First-principles data

Formula	Symmetry	Case	Method	Remark	Maximum zone-center phonon frequency (no LO-TO splitting) [1/cm]
Zr5Ir	Cmmm	-	PET-OMat-S (machine-learned potential)	without LO-TO splitting	188
Bi2STeCl2	P3m1, #156	ε_[0001] = +1%, uniaxial	r²SCAN+D3(BJ)	without LO-TO splitting	250
VPd7	I4/mmm, #139	+2% uniaxial deformation along [110], cell otherwise fixed	PET-OMAD-S (machine-learned potential)	without LO-TO splitting	230
SnSiO4	Cmmm	-	PET-OMAD-S (machine-learned potential)	without LO-TO splitting	822